Computed values

We ran r2SCAN on Er(ClO<sub>4</sub>)<sub>3</sub>·H<sub>2</sub>O [P-1, triclinic] and found that its mean electron effective mass is 5.80 m_e.